Simulation summary

Mg3ZnGa3 intermetallic (C2/m, No. 12) by DFT (r2SCAN) → average imaginary part of the interband relative permittivity (800–2500 nm) 42
WRu2Pt (P4/mmm) by DFT (r2SCAN) → average imaginary part of the interband relative permittivity (800–2500 nm) 56
Sc4NbRu5 intermetallic (P4/mmm, No. 123) by DFT (r2SCAN) → average imaginary part of the interband relative permittivity (800–2500 nm) 17
W3Al (Cmcm) by DFT (r2SCAN) → average imaginary part of the interband relative permittivity (800–2500 nm) 38
Ta2PtAl3 (R-3m) by DFT (r2SCAN) → average imaginary part of the interband relative permittivity (800–2500 nm) 29
Rh2CuSn intermetallic (P4/mmm, No. 123) by DFT (r2SCAN) → average imaginary part of the interband relative permittivity (800–2500 nm) 29
BaMg2PdGa intermetallic (P4/mmm, No. 123) by DFT (r2SCAN) → average imaginary part of the interband relative permittivity (800–2500 nm) 17
YRhCuAu intermetallic (Pmmm, No. 47) by DFT (r2SCAN) → average imaginary part of the interband relative permittivity (800–2500 nm) 28
Sc6IrZn5 intermetallic (Cmmm, No. 65) by DFT (r2SCAN) → average imaginary part of the interband relative permittivity (800–2500 nm) 20
Sr2ZnP (strontium zinc phosphide) (Amm2, No. 38) by r2SCAN+rVV10 → average imaginary part of the interband relative permittivity (800–2500 nm) 4.5
AsGe2S3Y6 (C2/m, No. 12) by DFT (r2SCAN) → average imaginary part of the interband relative permittivity (800–2500 nm) 5.6
Co2Pd intermetallic (I4/mmm, No. 139) by DFT (r2SCAN) → average imaginary part of the interband relative permittivity (800–2500 nm) 42